DFT results

compound; space group; case; method; remark; result
Rb2ZnSiSe4; I-42m; -; HSE06; -; calculated least direct gap 3.67 eV
ordered InAs0.5P0.5; I-42d; -; HSE06; -; "calculated least direct gap 0.84 eV; density 5.15 g/cm³; energy above competing phases 4 meV/atom"
Ta2Ru3Zn; P4/mmm; -; r2SCAN; -; "interband ε2 (0.5 eV) 31; interband ε2 (0.75 eV) 23; interband ε2 (1 eV) 21; interband ε2 (1.25 eV) 21; interband ε2 (1.5 eV) 25; interband ε2 (2 eV) 31"
Eu2(C2O4)(HPO3)2·4H2O; P-1; -; r2SCAN; -; "hole mass (at 8° from [011]) 5.3 m_e; hole mass (at 22° from [101]) 7.2 m_e; hole mass (at 8° from [11−1]) 17 m_e"
La3Mg7In2; R-3m; -; r2SCAN; -; "width of hyperbolic range 0.00 eV; mean interband ε2 from 800 to 2500 nm 44"
In4GaNAs4; I-4; -; PET-OMAD-S (machine-learned potential); -; lowest optical phonon at the zone centre (negative if imaginary) 56.74 cm⁻¹
CoNi3As2; Ibam; -; r2SCAN; -; resistivity times mean free path along worst axis 30.7 ×10⁻¹⁶ Ω m²
YAgW2O8; P2/c; -; r2SCAN; -; mean electron mass 2.50 electron masses
Zr2Ru5B2Sb; P4/mbm; -; r2SCAN; -; "interband ε2 (3 eV) 23; interband ε2 (5 eV) 15"
CsCdCrCl6; P312; -; HSE06; -; calculated least direct gap 4.23 eV
C8H14ClN3O4S; P21; -; r2SCAN+rVV10; -; "electrons per atom (filled shells, C 2p) 2.5; band centre from the valence band top (filled shells, C 2p) -5.93 eV; electrons per atom (filled shells, H 1s) 0.6; band centre from the valence band top (filled shells, H 1s) -6.44 eV; electrons per atom (filled shells, O 2p) 4.7; band centre from the valence band top (filled shells, O 2p) -4.05 eV"
CsAg(BF4)2; R-3; -; r2SCAN shifted to the HSE06 gap; -; "onset of direct absorption at 1 per μm 8.88 eV; calculated onset above band gap 2.84 eV; onset of direct absorption at 10 per μm 9.53 eV; direct absorption at 589 nm 0.00 per μm; efficiency of an ideal solar cell 0.5 μm thick by direct absorption 0.0 %"
ScMoC2; P63/mmc; -; r2SCAN; -; "colour CIELAB (L*) 73; colour CIELAB (a*) 1; colour CIELAB (b*) 5; colour CIELAB (C*) 5"
VW2CN2; Amm2; -; PET-OMAD-S (machine-learned potential); -; bulk modulus 346 GPa
Mg2Zn5S7; R3m; neutral sulfur monovacancy (site 3 of 7), 42-atom host supercell, chemical potentials taken from the elemental phases; vdW-DF3-opt2; doubtful: it includes the strain energy of another functional's geometry; defect formation energy 4.02 eV
Na2NiRh2Se6; C2/m; -; r2SCAN + SOC; -; r2SCAN gap with the coupling 0.35 eV